Values from experiment

Measurements on Ag yield a Sommerfeld coefficient of 0.611 mJ/(mol K²).

Measurements on Yb4As3 (trigonal charge-ordered, low temperature, approximate value) yield a Sommerfeld coefficient of 200.2 mJ/(mol K²).

Measurements on Cd yield a Sommerfeld coefficient of 0.687 mJ/(mol K²).

By experiment, one obtains for U a Sommerfeld coefficient of 9.8 mJ/(mol K²).

Measurements on Li (Im-3m, bcc) yield a Sommerfeld coefficient of 1.69 mJ/(mol K²).

By experiment, one obtains for Th a Sommerfeld coefficient of 4.28 mJ/(mol K²).

Measurements on FeTi (Pm-3m, CsCl type, annealed) yield a Sommerfeld coefficient of 0.18 mJ/(mol K²).

Measurements on CeRu2Si2 (fct, low temperature) yield a Sommerfeld coefficient of 330 mJ/(mol K²).

By experiment, one obtains for Ti0.75Mo0.25 (quenched, nominal composition) a Sommerfeld coefficient of 7 mJ/(mol K²).

By experiment, one obtains for Pr a Sommerfeld coefficient of 26.2 mJ/(mol K²).

By experiment, one obtains for Al a Sommerfeld coefficient of 1.4 mJ/(mol K²).

Measurements on Cu (Fm-3m, fcc) yield a Sommerfeld coefficient of 0.744 mJ/(mol K²).

Measurements on Sr2RuO4 (I4/mmm, K2NiF4 type) yield a Sommerfeld coefficient of 38.01 mJ/(mol K²).

By experiment, one obtains for Lu a Sommerfeld coefficient of 8.19 mJ/(mol K²).

By experiment, one obtains for Au0.986V0.014 a Sommerfeld coefficient of 1.28 mJ/(mol K²).

By experiment, one obtains for TiS2 (powder) a Sommerfeld coefficient of 0.81 mJ/(mol K²).

Measurements on Tl (derived from superconducting critical field curve) yield a Sommerfeld coefficient of 1.3 mJ/(mol K²).

Measurements on Nb0.1Mo0.9 yield a Sommerfeld coefficient of 1.67 mJ/(mol K²).

Measurements on BaFe4Sb12 (Im-3, filled skutterudite, C/T extrapolated to 0 K) yield a Sommerfeld coefficient of 104 mJ/(mol K²).

Measurements on Ti (P63/mmc, hcp, recommended literature value) yield a Sommerfeld coefficient of 3.332 mJ/(mol K²).

Measurements on PrOs4P12 (Im-3, filled skutterudite) yield a Sommerfeld coefficient of 56.4 mJ/(mol K²).

Measurements on CeCu2Si2 (tetragonal) yield a Sommerfeld coefficient of 1000 mJ/(mol K²).

By experiment, one obtains for Pd a Sommerfeld coefficient of 9.57 mJ/(mol K²).

Measurements on Si (inhomogeneous doped ingot, impurity content unknown, before irradiation) yield a Sommerfeld coefficient of 0.02102 mJ/(mol K²).

By experiment, one obtains for CeAl3 (hexagonal, limit as T approaches 0 K) a Sommerfeld coefficient of 1600 mJ/(mol K²).

By experiment, one obtains for Dy (α′) a Sommerfeld coefficient of 4.9 mJ/(mol K²).

Measurements on RhSc (Pm-3m, CsCl type) yield a Sommerfeld coefficient of 1.57 mJ/(mol K²).

By experiment, one obtains for Fe (α) a Sommerfeld coefficient of 4.98 mJ/(mol K²).

Measurements on Nb0.765Sn0.235 (0 K) yield a Sommerfeld coefficient of 12.3 mJ/(mol K²).

Measurements on PrRu4As12 (Im-3, polycrystal, filled skutterudite, sample may contain impurities) yield a Sommerfeld coefficient of 95 mJ/(mol K²).

By experiment, one obtains for TiBe1.94O0.06 (fit with spin-fluctuation T^2 lnT term) a Sommerfeld coefficient of 37.89 mJ/(mol K²).

Measurements on Cu yield a Sommerfeld coefficient of 0.72 mJ/(mol K²).